With PBE, we obtain for CoNiCd2Sb8 (cobalt nickel cadmium antimonide) in P-1, triclinic a unit cell volume of 295.6 Å³, a number of atoms in the cell of 12 and a volume per atom of 24.63 Å³.
Calculations on Hf2Pt9Ge (hafnium platinum germanide) in P4/mmm, tetragonal with r2SCAN yield a unit cell volume (12 atoms) of 189.7 Å³.
With WC, we obtain for Mg3GeO in Pm-3m, cubic a conventional cell volume of 75.13 Å³, a number of formula units Z of 1 and a volume per atom of 15.03 Å³.
Calculations on chalcopyrite CuInS2 with MACE-MPA-0+D3(BJ) (machine-learned potential) yield a conventional cell volume of 337.3 Å³ and a number of atoms in the cell of 16.
With r2SCAN, we obtain for BaLa(BO3)2 in C2/c, monoclinic a cell volume V of 584.8 Å³ and a number of formula units Z of 4.
Calculations on diamond-cubic Ge in Fd-3m with AM05 yield a unit cell volume of 183.2 Å³ and a number of atoms in the cell of 8.
With HSE06, we obtain for Ni3Al in I4/mmm a unit cell volume of 88.01 Å³ and a number of formula units Z of 2.
Calculations on AuIn3Te5 in P1 with r2SCAN+rVV10 yield a unit cell volume of 306.8 Å³ and a number of formula units Z of 1.
With LDA+U, we obtain for MgZn4STe4 in I-4 a volume of the unit cell of 514.5 Å³, a number of formula units Z of 2 and a volume per atom of 25.73 Å³.
With r2SCAN, we obtain for CrNiP (chromium nickel phosphide) in Pnma, orthorhombic (remark: not the ground state; doubtful) a unit cell volume (12 atoms) of 142.1 Å³.
With MACE-MPA-0+D3(BJ) (machine-learned potential), we obtain for BaPbZr2O6 (barium lead zirconium oxide) in Amm2, orthorhombic a volume of the unit cell of 301.4 Å³ and a number of atoms in the cell of 20.
Calculations on W2TiVO8 (tungsten titanium vanadium oxide) in Immm, orthorhombic with PBE (remark: not the ground state) yield a conventional cell volume of 262.6 Å³ and a number of atoms in the cell of 24.